Simulation summary

We ran HSE06 on V5Ti (P2/m) and found that its density of states within about 0.4 eV of the Fermi level is 1.100 states/eV per atom.
We ran HISS on NbTaSi2P2 (Pm) (lattice fixed to that of TaNbAs2P2) (remark: doubtful: a control may not isolate what it is meant to, or may not be quite as described) and found that its density of states within about 0.4 eV of the Fermi level is 0.335 states/eV per atom.
When GaAuSc (P63/mmc) is calculated with r2SCAN+D3(BJ)-ATM, the density of states within about 0.4 eV of the Fermi level is 0.529 states/eV per atom.
We ran rev-vdW-DF2 on Y6As2SbBi3 (C2/m) (-4.5% strain applied along the [100] axis) and found that its density of states within about 0.4 eV of the Fermi level is 0.176 states/eV per atom.
We ran HSE12s on L12 CrPt3 (Pm-3m) and found that its density of states within about 0.4 eV of the Fermi level is 0.939 states/eV per atom, its spin polarisation near the Fermi level is 38.40 % and its largest spin moment on one atom is 3.712 μB. As measured, CrPt3 (Pm-3m) has an ordered moment of 2.22 μB (for Cr, 300 K, ordered alloy).
We ran r2SCAN on Nb5TaTi2 (P42/mmc) and found that its density of states within about 0.4 eV of the Fermi level is 1.525 states/eV per atom.
When Y substituting for Sr in SrMg6Al2 (P4/mmm) (1 in 4) is calculated with MS0, the density of states within about 0.4 eV of the Fermi level is 0.394 states/eV per atom.
When Ti4SeTe7 (Pm) (lattice fixed to that of Mo4SeTe7) is calculated with rev-vdW-DF2, the density of states within about 0.4 eV of the Fermi level is 0.818 states/eV per atom.
We ran r2SCAN+SOC on Ni7RhYMg3 (Cm) and found that its density of states within about 0.4 eV of the Fermi level is 0.892 states/eV per atom.
When Ni2Ta3 (I4/mmm) is calculated with HSE06, the density of states within about 0.4 eV of the Fermi level is 0.574 states/eV per atom.
We ran r2SCAN on Cu11Ir (P-62m) ((11-20) biaxial strain, ε = +3%) and found that its density of states within about 0.4 eV of the Fermi level is 0.414 states/eV per atom and its mean in-plane stress, positive in tension is 6.501 GPa.
When SnGe6Si (Cm) is calculated with HSE06, the density of states within about 0.4 eV of the Fermi level is 0.016 states/eV per atom.
When Sb substituting for Ga in V2GaC (P63/mmc) (1 in 8) is calculated with HSEsol, the density of states within about 0.4 eV of the Fermi level is 0.418 states/eV per atom.
When a neutral C vacancy (site 3 of 3) in SnSi5C3Ge3 (Pmm2) (48-atom cell) is calculated with r2SCAN, the density of states within about 0.4 eV of the Fermi level is 0.141 states/eV per atom.
We ran PBEsol on Pd4VTa5 (Cmmm) (remark: doubtful: it relaxed to a cell whose proportions differ from the given one's by over 8%) and found that its density of states within about 0.4 eV of the Fermi level is 0.771 states/eV per atom, its shear modulus (Hill average) is 65.09 GPa, its Young's modulus (Hill average) is 177.4 GPa, its highest zone-centre vibration of the computed cell is 237.4 cm⁻¹, its energy of mixing from Ta3Pd2 and V3Pd2 in the I4/mmm structure is 3.002 meV/atom and its Poisson's ratio (Hill average) is 0.363.
When Fe4Co6MnPd5 (P-1) is calculated with HSE06, the density of states within about 0.4 eV of the Fermi level is 0.359 states/eV per atom, the spin polarisation near the Fermi level is -35.01 % and the largest spin moment on one atom is 4.050 μB.
When Pd4Mo4V3Ti (I4mm) is calculated with r2SCAN-L, the density of states within about 0.4 eV of the Fermi level is 0.848 states/eV per atom and the energy of mixing from VMoPd and TiMoPd in the P4/nmm structure is -5.938 meV/atom.
We ran PBEsol on Bi3Ba6N2 (I4/mmm) (-1% strain applied along the [110] axis) and found that its density of states within about 0.4 eV of the Fermi level is 1.119 states/eV per atom, its energy relative to the unstrained cell is 0.431 meV/atom and its uniaxial stress, positive in tension is -0.445 GPa.
We ran optB86b-vdW on Al8Cu2Ni2W3Ru (Fmmm) and found that its density of states within about 0.4 eV of the Fermi level is 0.504 states/eV per atom.
We ran BEEF-vdW on Ni substituting for Cu (next to 6 Co and 6 Cu) in Co2AgCu2 (R3m) (1 in 14) and found that its density of states within about 0.4 eV of the Fermi level is 0.897 states/eV per atom, its spin polarisation near the Fermi level is -67.01 %, its net spin moment of the cell is 23.35 μB and its largest spin moment on one atom is 1.724 μB.
When ZrTaSi2Te2 (Imma) is calculated with HSEsol, the density of states within about 0.4 eV of the Fermi level is 0.256 states/eV per atom.
We ran rev-vdW-DF2 on SnIn3Ag8 (R3m) and found that its density of states within about 0.4 eV of the Fermi level is 0.350 states/eV per atom.
When RhBiS2 (R-3m) is calculated with optPBE-vdW, the density of states within about 0.4 eV of the Fermi level is 0.276 states/eV per atom.
When Cd on the Mn site in Mn2CrSi (Fm-3m) (1 out of 16) is calculated with LDA, the density of states within about 0.4 eV of the Fermi level is 0.922 states/eV per atom.
We ran revTPSS on a neutral Al vacancy (next to 10 Al and 2 Cr) in CrAl7 (Fm-3m) (32-atom cell) and found that its density of states within about 0.4 eV of the Fermi level is 0.462 states/eV per atom, its spin polarisation near the Fermi level is 8.98 % and its largest spin moment on one atom is 2.997 μB.
We ran SG4 on a neutral Sn-on-Bi antisite in Au2Ag2SnBi (I4mm) (30-atom cell) and found that its density of states within about 0.4 eV of the Fermi level is 0.347 states/eV per atom.
When Pd substituting for Pt (site 1 of 3) in Pt5Ni3Cu8 (C2/m) (1 in 15) is calculated with r2SCAN, the density of states within about 0.4 eV of the Fermi level is 0.715 states/eV per atom.
When MnHgSeTe (P3m1) is calculated with r2SCAN (remark: not the ground state), the density of states within about 0.4 eV of the Fermi level is 0.039 states/eV per atom, the spin polarisation near the Fermi level is 53.28 % and the largest spin moment on one atom is 4.483 μB.
When a neutral La vacancy in RhRuLaAs2 (I-4m2) (simulation box of 25 atoms) is calculated with HSE06, the density of states within about 0.4 eV of the Fermi level is 0.355 states/eV per atom.
We ran HSE06 on Li substituting for Pd in Pd6Cu2B (Fm-3m) (1 in 24) (remark: doubtful) and found that its density of states within about 0.4 eV of the Fermi level is 0.274 states/eV per atom.
When Fe2EuP2 (I4/mmm) is calculated with PBEsol, the density of states within about 0.4 eV of the Fermi level is 1.297 states/eV per atom, the spin polarisation near the Fermi level is 60.69 % and the largest spin moment on one atom is 6.634 μB.
When neutral Pd on the Mg site in Ga2PdY3Mg3 (P31m) (simulation box of 27 atoms) is calculated with r2SCAN, the density of states within about 0.4 eV of the Fermi level is 0.730 states/eV per atom.